Formula	Symmetry	System	Method	Linear specific heat coefficient γ [mJ/(mol K²)]
Ni2CuAl	I4/mmm	-0.5% biaxial strain in the (001) plane	PBEsol+DMFT	3.400
WV2C3	Amm2	-	PBEsol+DMFT	16.242
ordered Mg0.5Zn1.5Rh	P2_1/m	(010) face, thickness t = 8.1 Å	PBEsol+DMFT	3.438
Ti2WAl	P4/mmm	-	PBEsol+DMFT	6.004